Q: What does first-order quasi-harmonic phonons in HSE06 (with r²SCAN's k-mesh correction) give for Al₂Ni₆Y₃ (Im3̄m)?
A: The mean linear thermal expansion at 300 K by HSE06 is 11.55 10⁻⁶/K, the mean linear thermal expansion from 300 to 1000 K by HSE06 is 12.1 10⁻⁶/K, the mean Grüneisen parameter at 300 K by HSE06 is 1.49, the thermal pressure coefficient at 300 K by HSE06 is 3.63 MPa/K, the Reuss bulk modulus at 300 K by HSE06 is 102.3 GPa and the heat capacity at constant pressure at 300 K by HSE06 is 264 J/(mol K).

Task: estimate the PBEsol+DMFT result for a (101̄1)-oriented surface of Co₆Ru (R3̄) (film 8.3 angstroms in thickness).
Answer: electronic heat capacity coefficient γ 128.94 mJ/(mol K²)